crystal & symmetry & theory & remark & result \\
\hline
EuHgSnSe$_{4}$ & Ama2 & PBE+U & - & volume of the unit cell (28 atoms) 852.6 Å³ \\
PtAuAgZn & P4mm & PET-MAD-S 1.6 (machine-learned potential) & - & conventional cell volume 63.96 Å³; number of atoms in the cell 4; volume per atom 15.99 Å³ \\
Ti$_{10}$O$_{13}$N$_{3}$ & Cm & r²SCAN & - & unit cell volume 558.0 Å³; number of atoms in the cell 52; volume per atom 10.73 Å³ \\
Sc$_{3}$TiPd$_{4}$ & Fmmm & PBEsol & - & unit cell volume (Z = 4) 542.1 Å³ \\
CaSWO$_{6}$ & P3 & SevenNet-0 (machine-learned potential) & - & volume of the conventional unit cell 129.7 Å³; number of atoms in the cell 9 \\
YRhNpO$_{6}$ & P$\bar{3}$1c & r²SCAN & - & unit-cell volume (18 atoms) 239.0 Å³ \\
Sc$_{3}$Au$_{2}$Zn$_{2}$In$_{2}$ & Cm & vdW-DF3-opt2 & - & unit cell volume 342.8 Å³; number of atoms in the cell 18; volume per atom 19.04 Å³ \\
SiGe$_{3}$N$_{4}$O$_{2}$ & P1 & PBEsol & - & unit cell volume (10 atoms) 133.5 Å³ \\
TiMo$_{2}$ & I4/mmm & PBE & - & unit cell volume (Z = 2) 95.10 Å³ \\
Sr$_{2}$Y$_{4}$Au$_{4}$ZnAgIn$_{6}$ & Imm2 & r²SCAN & - & unit cell volume 852.9 Å³; number of formula units Z 2 \\
SnGe$_{3}$S$_{7}$Se & P3m1 & PET-OMAD-S+D3(BJ) (machine-learned potential) & - & cell volume V 229.8 Å³; number of formula units Z 1 \\
C$_{3}$H$_{5}$N$_{5}$ & P2$_{1}$/c & LDA & doubtful: it relaxed to a cell whose proportions differ from the given one's by over 8% & volume of the unit cell (Z = 4) 411.7 Å³; volume per atom 7.917 Å³ \\
CsNi4As2 & P63/mmc & r²SCAN & - & unit-cell volume 251.3 Å³; number of atoms in the cell 14 \\
Ba$_{2}$HfZrF$_{12}$ & C222 & vdW-DF-cx & doubtful: it relaxed to a cell whose proportions differ from the given one's by over 8% & cell volume 461.0 Å³; number of atoms in the cell 32; volume per atom 14.41 Å³ \\
Cs$_{4}$Ca$_{2}$Cl$_{4}$I$_{3}$Br & Amm2 & r²SCAN & - & unit-cell volume 1133 Å³; number of formula units Z 2 \\
VPt$_{3}$ & Pm$\bar{3}$m & r²SCAN & - & cell volume V (4 atoms) 59.28 Å³ \\